DFT results

Holes in Se2SnSr (Cm) was studied in HSE06 + spin-orbit coupling, where its Seebeck coefficient at 900 K and a carrier concentration of 1e+18 cm⁻³ equals 324 μV/K, its Seebeck coefficient at 900 K and a carrier concentration of 1e+19 cm⁻³ equals 293 μV/K and its Seebeck coefficient at 900 K and a carrier concentration of 1e+20 cm⁻³ equals 156 μV/K.

Holes in Cd(C4H3N2Cl)2(SCN)2 (P-1) was studied in HSE06 + spin-orbit coupling (remark: The holes are so heavy that they may hop rather than move in bands, which the calculation assumes), where its Seebeck coefficient at 900 K and a carrier concentration of 1e+18 cm⁻³ equals 769 μV/K, its Seebeck coefficient at 900 K and a carrier concentration of 1e+19 cm⁻³ equals 571 μV/K, its Seebeck coefficient at 900 K and a carrier concentration of 1e+20 cm⁻³ equals 372 μV/K and its Seebeck coefficient at 900 K and a carrier concentration of 1e+21 cm⁻³ equals 168 μV/K.

Holes in N8Si5Sr2 (Pmn21) was studied in HSE06 + spin-orbit coupling, where its Seebeck coefficient at 900 K and a carrier concentration of 1e+18 cm⁻³ equals 757 μV/K, its Seebeck coefficient at 900 K and a carrier concentration of 1e+19 cm⁻³ equals 559 μV/K, its Seebeck coefficient at 900 K and a carrier concentration of 1e+20 cm⁻³ equals 361 μV/K and its Seebeck coefficient at 900 K and a carrier concentration of 1e+21 cm⁻³ equals 172 μV/K.

Within HSE06 + spin-orbit coupling, conduction-band electrons in BCa3N3 (P4/mmm) is found to have a Seebeck coefficient at 900 K and a carrier concentration of 1e+18 cm⁻³ of -525 μV/K, a Seebeck coefficient at 900 K and a carrier concentration of 1e+19 cm⁻³ of -329 μV/K and a Seebeck coefficient at 900 K and a carrier concentration of 1e+20 cm⁻³ of -153 μV/K.

Conduction-band electrons in trigonal FOY was studied in HSE06 + spin-orbit coupling, where its Seebeck coefficient at 900 K and a carrier concentration of 1e+18 cm⁻³ equals -754 μV/K, its Seebeck coefficient at 900 K and a carrier concentration of 1e+19 cm⁻³ equals -555 μV/K, its Seebeck coefficient at 900 K and a carrier concentration of 1e+20 cm⁻³ equals -357 μV/K and its Seebeck coefficient at 900 K and a carrier concentration of 1e+21 cm⁻³ equals -160 μV/K.

Within HSE06 + spin-orbit coupling, holes in AgGaO2 (Pna21) (remark: The holes are so heavy that they may hop rather than move in bands, which the calculation assumes) is found to have a Seebeck coefficient at 900 K and a carrier concentration of 1e+18 cm⁻³ of 879 μV/K, a Seebeck coefficient at 900 K and a carrier concentration of 1e+19 cm⁻³ of 682 μV/K, a Seebeck coefficient at 900 K and a carrier concentration of 1e+20 cm⁻³ of 484 μV/K and a Seebeck coefficient at 900 K and a carrier concentration of 1e+21 cm⁻³ of 286 μV/K.

Within HSE06 + spin-orbit coupling, electrons in Sc4O4Se3 (Amm2) is found to have a Seebeck coefficient at 900 K and a carrier concentration of 1e+18 cm⁻³ of -626 μV/K, a Seebeck coefficient at 900 K and a carrier concentration of 1e+19 cm⁻³ of -429 μV/K, a Seebeck coefficient at 900 K and a carrier concentration of 1e+20 cm⁻³ of -232 μV/K and a Seebeck coefficient at 900 K and a carrier concentration of 1e+21 cm⁻³ of -62 μV/K.

Within HSE06 + spin-orbit coupling, conduction-band electrons in 15R-CSi is found to have a Seebeck coefficient at 900 K and a carrier concentration of 1e+18 cm⁻³ of -613 μV/K, a Seebeck coefficient at 900 K and a carrier concentration of 1e+19 cm⁻³ of -416 μV/K, a Seebeck coefficient at 900 K and a carrier concentration of 1e+20 cm⁻³ of -225 μV/K and a Seebeck coefficient at 900 K and a carrier concentration of 1e+21 cm⁻³ of -78 μV/K.

Within r²SCAN + spin-orbit coupling, holes in Hf3N4 (C2/m) (remark: The undoped crystal's own electrons and holes change the coefficient by 10 μV/K or more up to 10¹⁸ per cm³ at 900 K, and the second set's often at heavier doping and lower temperature too. Those values hang on the gap, and on giving electrons and holes the same relaxation time. r2SCAN usually makes a gap too narrow. HSE06 gives these bands a gap of 1.88 eV) is found to have a Seebeck coefficient at 900 K and a carrier concentration of 1e+18 cm⁻³ of 734 μV/K, a Seebeck coefficient at 900 K and a carrier concentration of 1e+19 cm⁻³ of 547 μV/K, a Seebeck coefficient at 900 K and a carrier concentration of 1e+20 cm⁻³ of 351 μV/K and a Seebeck coefficient at 900 K and a carrier concentration of 1e+21 cm⁻³ of 171 μV/K.

Electrons in NiSiTe (Pca21) was studied in HSE06 + spin-orbit coupling, where its Seebeck coefficient at 900 K and a carrier concentration of 1e+18 cm⁻³ equals 70 μV/K, its Seebeck coefficient at 900 K and a carrier concentration of 1e+19 cm⁻³ equals 69 μV/K, its Seebeck coefficient at 900 K and a carrier concentration of 1e+20 cm⁻³ equals 61 μV/K and its Seebeck coefficient at 900 K and a carrier concentration of 1e+21 cm⁻³ equals -44 μV/K.

Holes in ordered GeTe0.5Se0.5 (Pm) was studied in r²SCAN + spin-orbit coupling (remark: The undoped crystal's own electrons and holes change the coefficient by 10 μV/K or more up to 10¹⁸ per cm³ at 300 K, up to 10¹⁹ at 600 K and up to 10²⁰ at 900 K, and the second set's often at heavier doping and lower temperature too. Those values hang on the gap, and on giving electrons and holes the same relaxation time. r2SCAN usually makes a gap too narrow. HSE06 gives these bands a gap of 0.11 eV), where its Seebeck coefficient at 900 K and a carrier concentration of 1e+18 cm⁻³ equals 57 μV/K, its Seebeck coefficient at 900 K and a carrier concentration of 1e+19 cm⁻³ equals 96 μV/K, its Seebeck coefficient at 900 K and a carrier concentration of 1e+20 cm⁻³ equals 205 μV/K and its Seebeck coefficient at 900 K and a carrier concentration of 1e+21 cm⁻³ equals 100 μV/K.

Electrons in LiSr2Si3 (Fddd) was studied in r²SCAN + spin-orbit coupling (remark: The undoped crystal's own electrons and holes change the coefficient by 10 μV/K or more up to 10²⁰ per cm³ at 300 K, up to 10²⁰ at 600 K and up to 10²¹ at 900 K, and the second set's often at heavier doping and lower temperature too. Those values, of which some even have their sign reversed, hang on the gap, and on giving electrons and holes the same relaxation time. r2SCAN usually makes a gap too narrow. HSE06 gives these bands no gap), where its Seebeck coefficient at 900 K and a carrier concentration of 1e+18 cm⁻³ equals -46 μV/K, its Seebeck coefficient at 900 K and a carrier concentration of 1e+19 cm⁻³ equals -49 μV/K, its Seebeck coefficient at 900 K and a carrier concentration of 1e+20 cm⁻³ equals -71 μV/K and its Seebeck coefficient at 900 K and a carrier concentration of 1e+21 cm⁻³ equals -131 μV/K.